Simulation summary

[SevenNet-0 (machine-learned potential)] InTaP2O8 in C2/m, no. 12: cell volume V (Z = 2) = 396.6 Å³
[DFT-PBEsol] ZrCd2 in I41/amd: cell volume = 495.0 Å³, number of atoms in the cell = 24, volume per atom = 20.63 Å³
[PET-OMat-S (machine-learned potential)] Ti5TaSb2 in P-4m2: volume of the conventional unit cell (8 atoms) = 143.3 Å³
[r2SCAN+rVV10] Rb3Al4SbBr12 in I23, no. 197: cell volume V (Z = 2) = 1333 Å³
[DFT-r2SCAN] Ti3Ru4 in I4/mmm, no. 139: unit-cell volume (Z = 2) = 204.4 Å³
[DFT-PBEsol] Pb3CdS4 in R-3m, no. 166: unit cell volume (hexagonal axes, Z = 3) = 578.3 Å³, volume per atom = 24.09 Å³
[DFT-r2SCAN] K3LuSi2O7 in P63/mmc, no. 194: unit cell volume (Z = 2) = 396.5 Å³, volume per atom = 15.25 Å³
[DFT-PBEsol] Cu2NiSnO4 in P2/m: unit cell volume = 96.03 Å³, number of formula units Z = 1
[HSE06+D3] ZrS2 in P-3m1: volume of the conventional unit cell = 64.14 Å³, number of atoms in the cell = 3
[MACE-MPA-0 (machine-learned potential)] ScAl2N3 in Cc, no. 9: volume of the unit cell = 276.9 Å³, number of atoms in the cell = 24, volume per atom = 11.54 Å³
[HSEsol] AuGa2 in Fm-3m, no. 225: conventional cell volume (Z = 4) = 220.9 Å³
[DFT-r2SCAN] K2Pd3Se4 in Fmmm, no. 69: unit-cell volume (Z = 4) = 933.5 Å³, volume per atom = 25.93 Å³
[DFT-PBE] rutile-type zirconium dioxide: volume of the conventional unit cell = 78.37 Å³, number of formula units Z = 2
[r2SCAN+U] BaTaV2O8 in P1: cell volume (12 atoms) = 195.6 Å³, volume per atom = 16.30 Å³
[DFT-r2SCAN] LiAg3O4 in P21/c, no. 14: conventional cell volume = 198.4 Å³, number of atoms in the cell = 16
[PET-OMat-S (machine-learned potential)] TiNbZn4 in F-43m, no. 216: unit cell volume = 363.5 Å³, number of atoms in the cell = 24, volume per atom = 15.15 Å³